Rh₂NiGe (rhodium nickel germanide) in Fm-3m / r2SCAN / compression modulus 223 GPa
MnAl₂TeO₈ in Cmmm / r2SCAN+U / compression modulus 220 GPa
VPd₅As (vanadium palladium arsenide) in P4/mmm / PBEsol / compression modulus 185 GPa
Ca₂LaS₃ (calcium lanthanum sulfide) in P-3m1 / r2SCAN / compression modulus 68 GPa
chalcopyrite BeSiP₂ / r2SCAN / compression modulus 100 GPa
SrCuAl3 in I4mm / r2SCAN / compression modulus 68 GPa
MgMnIr₂ intermetallic in P4/mmm / r2SCAN / compression modulus 191 GPa
CaPd₄In₈ intermetallic in I4/mmm / r2SCAN / compression modulus 89 GPa
Ni₅Cu₂Zn intermetallic in I4/mmm / r2SCAN / compression modulus 191 GPa
MnRhAs₂ (manganese rhodium arsenide) in Pmc2₁ / r2SCAN / compression modulus 92 GPa
AsI2 in P-1 / rev-vdW-DF2 / compression modulus 11 GPa
Y₂NiSi₃ (yttrium nickel silicide) in P6/mmm / r2SCAN / compression modulus 111 GPa
MnFe₃Al intermetallic in P2₁/c / r2SCAN / compression modulus 123 GPa
Hf2ZrN4 in C2/m / PBEsol / compression modulus 203 GPa
CrCo5Al6 in Cmmm / r2SCAN / compression modulus 160 GPa
Ni₁₀Au₂InCo₃ intermetallic in Pmmm / PBEsol / compression modulus 203 GPa
Mn₅Si (manganese silicide) in Cmmm / r2SCAN / compression modulus 92 GPa
(O₂)PdF₅ in P1 / r2SCAN+rVV10 / compression modulus 28 GPa
Mg2Hg2SSe3 in P3m1 / MACE-MPA-0 (machine-learned potential) / compression modulus 44 GPa
CaSc₅S₆ (calcium scandium sulfide) in C2/m / r2SCAN / compression modulus 98 GPa
ScRhGe (scandium rhodium germanide) in P-62m / r2SCAN / compression modulus 154 GPa
Rb2LuGaBrCl5 in P1 / r2SCAN / compression modulus 18 GPa
NbCoNiCu intermetallic in Pmmm / SevenNet-0 (machine-learned potential) (remark: doubtful: it relaxed to a cell whose proportions differ from the given one's by over 8%) / compression modulus 200 GPa
TlAlO2 in Fd-3m / r2SCAN / compression modulus 107 GPa